crystal & symmetry & case & method & remark & result \\
\hline
ZrTi$_{2}$Ni$_{3}$PdAs$_{4}$ & Pm, #6 & - & DFT (r2SCAN) & - & Zr-site V$_{zz}$ -4.13 ×10²¹ V/m²; quadrupole asymmetry parameter for zirconium 0.12; absolute value of eQV_zz/h at the zirconium nucleus 17.6 MHz; highest Zr NQR frequency 5.26 MHz \\
LaAsP$_{4}$ & P2$_{1}$/m, #11 & holes & r2SCAN+SOC & The undoped crystal's own electrons and holes change the coefficient by 10 μV/K or more up to 10¹⁸ per cm³ at 300 K, up to 10¹⁹ at 600 K and up to 10²⁰ at 900 K, and the second set's often at heavier doping and lower temperature too. Those values, of which some even have their sign reversed, hang on the gap, and on giving electrons and holes the same relaxation time. r2SCAN usually makes a gap too narrow. HSE06 gives these bands a gap of 0.63 eV & Seebeck coefficient at 900 K and a carrier concentration of 1e+18 cm⁻³ -85 uV/K; Seebeck coefficient at 900 K and a carrier concentration of 1e+19 cm⁻³ -40 uV/K; Seebeck coefficient at 900 K and a carrier concentration of 1e+20 cm⁻³ 231 uV/K; Seebeck coefficient at 900 K and a carrier concentration of 1e+21 cm⁻³ 136 uV/K \\
LaIr2B2 & Fddd & - & SCAN & - & magnetization M 0.00 μB/atom \\
CoAsO$_{4}$ & C2/m, #12 & - & r2SCAN+U+rVV10 & - & B/G 1.44; speed of longitudinal sound waves 5.65 km/s; speed of sound (transverse waves) 3.39 km/s; average acoustic velocity 3.75 km/s; θ$_{Debye}$ 515 K; lower limit of lattice thermal conductivity 1.5 W/(m·K) \\
Mg$_{2}$ZnO$_{3}$ & P$\bar{3}$m1, #164 & vacant O site (VO), 2d site at (1/3, 2/3, 0.83), at the chemical potential limit minimizing the defect formation energy & r2SCAN with HSE06 band edges & further charges may be stable & E$_{f}$(q = +2, E$_{F}$ = E$_{VBM}$) -3.26 eV; E$_{f}$(q = +1, E$_{F}$ = E$_{VBM}$) -0.60 eV; E$_{f}$(q = 0, E$_{F}$ = E$_{VBM}$) 2.37 eV \\
Lu$_{3}$ScO$_{6}$ & R$\bar{3}$, #148 & neutral vacant Sc site (VSc), Wyckoff position 3a at (0, 0, 0), Sc-rich limit & DFT (r2SCAN) & - & formation energy of the unrelaxed defect 15.05 eV; ΔM$_{net}$ 1 μ_B \\
Pnma Ir2Si(010) on P63/mmc V2GaC(0001), fit 2 & - & - & r2SCAN+rVV10 & - & work of separation 5.76 J/m^2; minimum atom–atom distance between film and substrate 2.39 Å; work function of Ir$_{2}$Si minus that of V$_{2}$GaC 0.343 eV \\
ZnAlPSe & R3m, #160 & C-for-P substitution (CP) & hybrid DFT (HSE06) & - & charge-state transition level (-1/0) referenced to the VBM 0.09 eV; charge-state transition level (-1/0) under the CBM 2.82 eV \\
1T-platinum disulphide & - & Br-for-S substitution (BrS) & r2SCAN+rVV10 with HSE06 band edges & - & N$_{unpaired}$ (q = +1) 0.00; N$_{unpaired}$ (q = -1) 2 \\
Ba8Bi5As & I-4 & - & r2SCAN+rVV10 & - & Fermi-level DOS projected onto Ba 5d orbitals (per eV per Ba atom) 0.37; Fermi-level DOS projected onto Bi 6s orbitals (per eV per Bi atom) 0.009; Fermi-level DOS projected onto Bi 6p orbitals (per eV per Bi atom) 1.92; Fermi-level DOS projected onto As 4s orbitals (per eV per As atom) 0.009; Fermi-level DOS projected onto As 4p orbitals (per eV per As atom) 0.80 \\
C16H12BrFO2S & P-1 & - & r2SCAN+rVV10 & - & mean net atomic charge of C from Bader analysis 0.06 e; mean net atomic charge of H from Bader analysis 0.07 e; mean net atomic charge of O from Bader analysis -1.24 e; mean net atomic charge of S from Bader analysis 1.41 e; mean net atomic charge of Br from Bader analysis -0.10 e; mean net atomic charge of F from Bader analysis -0.69 e \\
ZnSnGePAs & P1, #1 & - & rSCAN & doubtful: it includes the strain energy of another functional's geometry & E$_{form}$ -0.06 eV/atom \\
orthorhombic Sr$_{2}$Ta$_{2}$O$_{7}$(010)/orthorhombic OsP$_{2}$(101) & - & - & r2SCAN+rVV10 & - & work of separation 0.71 J/m^2; minimum atom–atom distance between film and substrate 1.78 Å; dipole-induced potential shift at the interface -1.60 eV \\
Mn$_{2}$ZnGa(110) surface & Fm$\bar{3}$m, #225 & 4.1 Å thick & PBEsol+DMFT & - & largest lasting magnetic moment of any d shell in the paramagnetic regime 3.737 μ_B; max. instantaneous d moment 3.822 μ_B \\
kyanite-type Al2GeO5 & P-1 & (010) surface, ending in Al2O4 over AlGe2O4, from the bulk band edges & hybrid DFT (HSE06) & - & conduction band minimum below the vacuum level 2.19 eV \\
Rh$_{2}$NbIn & I4/mmm, #139 & - & DFT (r2SCAN) & - & mean net atomic charge of Rh from Bader analysis -0.85 e; mean net atomic charge of Nb from Bader analysis 1.31 e; mean net atomic charge of In from Bader analysis 0.39 e \\
natisite-type Li$_{2}$TiGeO$_{5}$ & - & - & DFT (r2SCAN) & has imaginary modes; without LO-TO splitting & top zone-centre optical mode 863 cm⁻¹ \\
Tl2Pu2HfSe6 & C2/m & - & r2SCAN+rVV10 & - & magnetization 0.35 T \\
Ba$_{3}$LaCu$_{4}$ & P4/mmm, #123 & - & DFT (PBEsol) & - & E$_{form}$ 0.05 eV/atom \\
Ti2ZnN & P63/mmc & Ta substituting for Ti, 1 in 16 & DFT (r2SCAN) & - & ΔE$_{sub}$ 0.97 eV \\
CuAl2Cr3S8 & R3m & at 300 K & DFT (r2SCAN) & - & third- to second-order force ratio F$_{3}$/F$_{2}$ in percent at classical thermal displacements 16; % of heat-carrying phonon scattering from 4ph processes 5; tunnelling contribution as a percentage of thermal conductivity 2 \\
YMnAl3 & Pnma & - & DFT (r2SCAN) & - & N(E$_{F}$) 0.44 per eV per atom \\
Hg5Se2Te3 & R3m & +1.5% uniaxial strain along [1-100] & GAM & without LO-TO splitting & top zone-centre optical mode 141 cm⁻¹ \\
Ba$_{2}$RhIr & R3m, #160 & - & r2SCAN+rVV10 & - & logarithmic volume derivative of the magnetic moment -0.41; bulk modulus B 17.4 GPa \\